DFT results

[DFT-r2SCAN] tetragonal Zr2Pt9Cu in P4/mmm: average Bader charge of Zr = 1.95 e, average Bader charge of Pt = -0.48 e, average Bader charge of Cu = 0.45 e
[DFT-r2SCAN] cubic ZrCu4Ga in F-43m: Zr 4d partial density of states at the Fermi level per eV per Zr atom = 1.71, Cu 3d partial density of states at the Fermi level per eV per Cu atom = 0.14, Ga 4s partial density of states at the Fermi level per eV per Ga atom = 0.067, Ga 4p partial density of states at the Fermi level per eV per Ga atom = 0.15
[r2SCAN+rVV10] RuSi(100) with a ZnSiO3(110) overlayer: separation work = 1.34 J/m², shortest distance across the interface = 1.75 angstrom, dipole potential step across the interface = 0.56 eV
[DFT-HSE06] tetragonal Cu2BeSnTe4 in I-4: calculated lowest direct bandgap = 0.99 eV
[r2SCAN+rVV10] non-crystalline Si–Sr–O (31 at.% Si, 3.4 at.% Sr and 65.5 at.% O) (remark: a learned potential made the glass): minimum thermal conductivity κ_min at room temperature from the Cahill model = 0.97 W/(m K), κ_min (Cahill-Pohl, high-T limit) = 1.1 W/(m K), longitudinal acoustic velocity = 5.53 km s⁻¹, transverse sound velocity = 3.26 km s⁻¹
[r2SCAN+U] tetragonal Ba2Fe2O5 in P4/mmm: density of states effective mass for electrons = 0.81 m_0, effective density of states in the conduction band at room temperature = 1.8e+19 per cm³, gap to the next-higher conduction band in the same spin channel = 0.84 eV, hole effective mass = 1.3 m_0, valence band DOS mass = 6.8 m_0, effective valence band density of states (300 K) = 4.5e+20 per cm³
[r2SCAN+rVV10 with HSE06 band edges] monoclinic CuAsO4 in C2/m, F incorporated on the O sublattice, Wyckoff position 4i (0.15, 0, 0.59), chemical potentials set by the decomposition products (remark: further charges may be stable): formation energy (EF = Eg/2) = -0.15 eV
[r2SCAN+rVV10] LaGaO3(110) with a Ca2SnO4(010) overlayer: separation work = 1.79 J/m², shortest distance across the interface = 1.95 angstrom, dipole potential step across the interface = -1.34 eV